Ge2C3 [R3m] was studied in GFN1-xTB (tight binding), where its unit cell volume (hexagonal axes, 30 atoms) equals 341.5 Å³.
Within r²SCAN+D4, CuSeO₃ [P1̄, No. 2] (remark: not the ground state) is found to have a unit-cell volume of 138.1 Å³, a number of formula units Z of 2 and a volume per atom of 13.81 Å³.
eta2-AlCu [C2/m, No. 12] was studied in r2SCAN, where its unit cell volume equals 273.0 Å³ and its number of formula units Z equals 10.
Au₃Na₂KSbAs [R3m, No. 160] was studied in PBEsol, where its unit cell volume (hexagonal axes) equals 588.6 Å³ and its number of formula units Z equals 3.
Within Buckingham (force field), TiO₂ [P6₂22, No. 180] is found to have a cell volume of 192.6 Å³, a number of atoms in the cell of 9 and a volume per atom of 21.40 Å³.
B₄PAsSb₂ [Pmm2, No. 25] was studied in r²SCAN+D4, where its unit-cell volume (8 atoms) equals 121.0 Å³ and its volume per atom equals 15.13 Å³.
Within r²SCAN+D3(BJ), MoWS₂Se₂ [P6̄m2, No. 187] is found to have a unit-cell volume of 115.0 Å³ and a number of formula units Z of 1.
Within PET-OMat-S (machine-learned potential), Al₂Cu₂NiIrMo₂ [P4̄m2, No. 115] (remark: doubtful: it relaxed to a cell whose proportions differ from the given one's by over 8%) is found to have a unit-cell volume of 109.5 Å³, a number of atoms in the cell of 8 and a volume per atom of 13.68 Å³.
L10 MnPd [P4/mmm] was studied in HISS, where its volume of the conventional unit cell (2 atoms) equals 31.40 Å³ and its volume per atom equals 15.70 Å³.
HfK₂Se₃ [C2/c, No. 15] was studied in PBE, where its unit cell volume (24 atoms) equals 794.6 Å³.
Within r2SCAN, NaLiPb2Te3 [R3m] is found to have a unit cell volume (hexagonal axes, Z = 3) of 688.2 Å³.
Within r²SCAN+U, delafossite CoAgO₂ [R3̄m, No. 166] is found to have a cell volume V (hexagonal axes) of 130.9 Å³ and a number of atoms in the cell of 12.
Within SevenNet-l3i5 (machine-learned potential), SnCSi₂Te₈ [P3m1, No. 156] is found to have a cell volume (12 atoms) of 717.8 Å³.
Within r²SCAN+rVV10, Y₈Si₃AsTe₃ [R3̄m, No. 166] is found to have a volume of the conventional unit cell (hexagonal axes, 45 atoms) of 1268 Å³.
Within PBEsol, NbAs [Cmcm, No. 63] is found to have a volume of the conventional unit cell of 402.3 Å³ and a number of formula units Z of 12.
CuBaOH [P4/nmm] was studied in r2SCAN, where its unit-cell volume equals 113.8 Å³ and its number of formula units Z equals 2.